Computed values

Within r2SCAN, CdCl₂Cs₂O₆V₂ (space group No. 8) (remark: signs depend on the cell's orientation) is found to have an ionic part of the EO coefficient r51 of 1.30 pm/V, an ionic part of the EO coefficient r13 of 1.38 pm/V, an ionic part of the EO coefficient r33 of 0.99 pm/V, an ionic part of the EO coefficient r21 of 0.56 pm/V, an ionic part of the EO coefficient r42 of 0.06 pm/V and an ionic part of the EO coefficient r62 of 0.40 pm/V.
Within r2SCAN and r2SCAN+rVV10, α-Hg3S2Cl2 (space group I213) (remark: signs depend on the cell's orientation) is found to have an ionic part of the EO coefficient r41 of 2.46 pm/V.
Within r2SCAN, BaMgO₇Si₂Sr (space group No. 4) (remark: signs depend on the cell's orientation) is found to have an ionic part of the EO coefficient r43 of -0.38 pm/V, an ionic part of the EO coefficient r32 of -0.22 pm/V, an ionic part of the EO coefficient r63 of 0.25 pm/V, an ionic part of the EO coefficient r52 of 0.24 pm/V, an ionic part of the EO coefficient r41 of 0.12 pm/V and an ionic part of the EO coefficient r22 of -0.01 pm/V.
Within r2SCAN, Ag₃FS (space group No. 146) (remark: signs depend on the cell's orientation) is found to have an ionic part of the EO coefficient r51 of 1.95 pm/V, an ionic part of the EO coefficient r13 of 1.61 pm/V, an ionic part of the EO coefficient r11 of 0.09 pm/V, an ionic part of the EO coefficient r22 of -0.51 pm/V, an ionic part of the EO coefficient r33 of -0.92 pm/V and an ionic part of the EO coefficient r41 of -0.32 pm/V.